Calculated properties

According to DFT (LDA), CuAgB2S4 (space group I-4) (remark: doubtful: it includes the strain energy of another functional's geometry) has an E_f of -0.39 eV/atom.
According to r2SCAN+rVV10 with HSE06 band edges, F-43m CuBr(110) on F-43m ZnS(110) has a valence band step from ZnS to CuBr of 0.968 eV and a conduction band step from ZnS to CuBr of -0.249 eV.
At the DFT (r2SCAN) level, Ni₃Sb (space group Pm3̄n, no. 223) (remark: doubtful: the average over energy may be far from the value at the Fermi level itself, and can even change the other way) shows a N(E) within ~0.4 eV of EF of 1.096 states/eV per atom.
According to r2SCAN+D3, a-Ge₂₁Se₇₉ (remark: a learned potential made the glass) has an energy of formation of -0.098 eV/atom.
According to DFT (r2SCAN), In(SeO3)(OH) (space group P-1) has an elastic constant C24 of -6.0 GPa, an elastic constant C25 of -3.7 GPa, an elastic constant C26 of 0.9 GPa, an elastic constant C34 of 6.5 GPa, an elastic constant C35 of 0.4 GPa and an elastic constant C36 of -5.8 GPa.
At the DFT (r2SCAN) level, amorphous Mn₇₁B₂₉ alloy (remark: a learned potential made the glass) shows a mass density ρm of 6.23 g cm⁻³.
At the DFT-PBEsol level, WTlCl₆ (space group F4̄3m, no. 216) (remark: without LO-TO splitting) shows a highest Γ-point phonon frequency of 381 1/cm.
At the PET-OMat-S (machine-learned potential) level, Ba₂Pd₂Al (space group Fdd2, no. 43) (remark: without LO-TO splitting) shows a highest Γ-point phonon frequency of 260 1/cm.
At the r2SCAN with HSE06 band edges level, In on Cd's site in MgCdSi2As4 (space group I-4) (in the growth that favours it most) shows a defect formation energy of the +1 charge state for EF at the valence band edge of -0.57 eV, a defect formation energy of the 0 charge state for EF at the valence band edge of 1.29 eV and a defect formation energy of the -1 charge state for EF at the valence band edge of 3.24 eV.
According to DFT (r2SCAN), Cd₂Re₂O₇ (space group Fd3̄m, no. 227) has a net spin moment of 0.00 μB per atom.
At the r2SCAN+SOC level, Ti₂V₁₁ (space group R3̄m, no. 166) shows a spin magnetization of 0.11 T.
According to DFT (r2SCAN), Tb₃ReO₇ (space group Amm2, no. 38) (at T = 300 K) has a wavenumber below which vibrational modes carry 50% of the heat current of 48 1/cm and a wavenumber below which vibrational modes carry 90% of the heat current of 173 1/cm.
According to SevenNet-0 (machine-learned potential), open-framework silicon (Si24) (space group Cmcm, no. 63) (+2.25% shear, axes [010] and [001]) has a frequency of the lowest Γ-point optical mode (negative values denote imaginary frequencies) of 52.98 1/cm.
At the DFT (r2SCAN) level, a (210) slab of Sr₂BN₂F (space group Pnma, no. 62) (terminated by N over F) shows a height of occupied surface states above the valence-band maximum (VBM) of 0.20 eV, an onset of empty surface states below the bulk CB edge of 0.28 eV and a mean of the two principal surface stresses (tension positive) of 0.1 N/m.
According to hybrid DFT (HSE06), Sc₂TiInO (space group P4/mmm, no. 123) (lattice fixed to that of Sc₂TiAlO) has a calculated VBM–CBM gap of 0.00 eV.
At the DFT (r2SCAN) level, HfZr₂Sb₃ (space group Cmcm, no. 63) shows a resistivity–mean free path product along the worst axis of 34.7 ×10⁻¹⁶ Ω m² and a transport spin polarisation of -1 %.
At the r2SCAN+rVV10 with HSE06 band edges level, a Sb₂Te₂Se(0001)/SnF₃(111) junction shows a valence band step from SnF₃ to Sb₂Te₂Se of 2.42 eV and a conduction band step from SnF₃ to Sb₂Te₂Se of -1.34 eV.
According to hybrid DFT (HSE06), a (101̄0) slab of Y₂ZrZn₃ (space group P3̄m1, no. 164) (12.6 Å thick layer) has a N(E) within ~0.2 eV of EF of 0.676 states/eV per atom.
According to r2SCAN with HSE06 band edges, a Se-on-O antisite defect (SeO) in thorium oxyselenide (ThOSe) (space group P4/nmm, no. 129) has a trap level Et − Ev (+1/0) of 0.03 eV and a trap depth Ec − Et (+1/0) of 1.58 eV.
According to r2SCAN+rVV10 with HSE06 band edges, a Ga-on-Na antisite defect (GaNa) in K₆Na₃GaSb₄ (space group P6₃/mmc, no. 194) (remark: further charges may be stable) has a trap level Et − Ev (+2/+1) of 0.55 eV, a trap depth Ec − Et (+2/+1) of 0.83 eV, a trap level Et − Ev (+1/0) of 0.63 eV and a trap depth Ec − Et (+1/0) of 0.75 eV.
According to r2SCAN+U, CaMn₂O₄ (space group Cmcm, no. 63) has an E(VB) − E(VB−1) in the spin channel of the valence-band maximum of 0.00 eV.
According to hybrid DFT (HSE06), AuAs₃Te₄ (space group I4/mmm, no. 139) has a bandgap calculated with spin–orbit coupling (SOC) of 0.00 eV.
According to DFT (r2SCAN), barium arsenate (Ba₃(AsO₄)₂) (space group R3̄m, no. 166) has an average Bader charge of Ba of 1.65 e, an average Bader charge of As of 2.78 e and an average Bader charge of O of -1.31 e.
At the GW (G0W0@r2SCAN) level, ordered Ga₀.₂₅Al₀.₇₅As (space group P4̄3m, no. 215) shows a calculated VBM–CBM gap of 2.17 eV. Experimentally, Ga0.25Al0.75As (alloy, F-43m) has a band gap of 2.0 eV (300 K, indirect, Schottky barrier photoresponse).